DFT results

Q: What does r2SCAN with HSE06 band edges give for a V$_\text{O}$ center in trigonal GaGeO$_3$ (space group P$\bar{3}$1m)?
A: The ZPL (e⁻ capture at q = +1) is 2.29 eV, the reorganization energy for electron capture by the q = +1 defect is 1.08 eV, the average vibrational quantum for electron capture by a centre of charge +1 is 49 meV, the Huang–Rhys factor S (lower bound, electron capture, q = +1) is 21.8, the classical barrier for nonradiative electron capture in the +1 charge state is 0.34 eV and the free-to-bound emission peak (radiative electron capture, initial q = +1) is 1.21 eV.

Task: estimate the r2SCAN with HSE06 band edges result for a Zn$_\text{Cu}$ center in orthorhombic CuMgVO$_4$ (space group Cmcm) (remark: further charges may be stable).
Answer: zero-phonon line for hole capture in charge state 0 1.63 eV, relaxation energy for hole capture in charge state 0 0.56 eV, average phonon energy for hole capture in charge state 0 62 meV, Huang–Rhys factor (lower bound) for hole capture in the 0 charge state 9.0, classical nonradiative hole-trapping barrier (defect charge 0 before capture) 0.52 eV and luminescence band maximum for radiative capture of a hole by the defect with charge 0 1.07 eV

Task: estimate the r2SCAN with HSE06 band edges result for a Fe$_\text{Sc}$ center in monoclinic CaAgScS$_3$ (space group P2$_1$/m).
Answer: ZPL (e⁻ capture at q = 0) 1.01 eV, reorganization energy for electron capture by the q = 0 defect 0.41 eV, average vibrational quantum for electron capture by a centre of charge 0 29 meV, Huang–Rhys factor S (lower bound, electron capture, q = 0) 14.1, classical barrier for nonradiative electron capture in the 0 charge state 0.22 eV and free-to-bound emission peak (radiative electron capture, initial q = 0) 0.60 eV

Q: What does r2SCAN with HSE06 band edges give for a C$_\text{N}$ center in monoclinic Al$_7$BN$_8$ (space group Cm) (on the 2a site, fractional coordinates 0.42, 0, 0.67) (remark: further charges may be stable)?
A: The ZPL (e⁻ capture at q = 0) is 3.03 eV, the average vibrational quantum for electron capture by a centre of charge 0 is 89 meV and the free-to-bound emission peak (radiative electron capture, initial q = 0) is 2.31 eV.

Task: estimate the r2SCAN+rVV10 with HSE06 band edges result for a Cr$_\text{In}$ center in InP.
Answer: ZPL (e⁻ capture at q = +1) 0.99 eV, reorganization energy for electron capture by the q = +1 defect 0.25 eV, average vibrational quantum for electron capture by a centre of charge +1 29 meV, Huang–Rhys factor S (lower bound, electron capture, q = +1) 8.4, classical barrier for nonradiative electron capture in the +1 charge state 0.56 eV and free-to-bound emission peak (radiative electron capture, initial q = +1) 0.74 eV

Q: What does r2SCAN with HSE06 band edges give for a W$_\text{Sr}$ center in monoclinic Ba$_2$SrWO$_6$ (space group C2/m) (remark: further charges may be stable)?
A: The ZPL (e⁻ capture at q = +5) is 3.44 eV, the reorganization energy for electron capture by the q = +5 defect is 0.37 eV, the average vibrational quantum for electron capture by a centre of charge +5 is 58 meV, the Huang–Rhys factor S (lower bound, electron capture, q = +5) is 6.4 and the free-to-bound emission peak (radiative electron capture, initial q = +5) is 3.06 eV.

Q: What does r2SCAN with HSE06 band edges give for an O$_\text{P}$ center in orthorhombic IrPTe (space group Pbca)?
A: The zero-phonon line for hole capture in charge state 0 is 1.03 eV, the relaxation energy for hole capture in charge state 0 is 0.16 eV, the average phonon energy for hole capture in charge state 0 is 35 meV, the Huang–Rhys factor (lower bound) for hole capture in the 0 charge state is 4.6, the classical nonradiative hole-trapping barrier (defect charge 0 before capture) is 1.18 eV and the luminescence band maximum for radiative capture of a hole by the defect with charge 0 is 0.87 eV.

Task: estimate the r2SCAN with HSE06 band edges result for a V$_\text{S}$ center in hexagonal Dy$_3$AgGeS$_7$ (space group P6$_3$) (6c site (0.1, 0.58, 0.65)) (remark: further charges may be stable).
Answer: ZPL (e⁻ capture at q = +2) 1.64 eV, reorganization energy for electron capture by the q = +2 defect 1.10 eV, average vibrational quantum for electron capture by a centre of charge +2 10 meV, Huang–Rhys factor S (lower bound, electron capture, q = +2) 107.9 and classical barrier for nonradiative electron capture in the +2 charge state 0.06 eV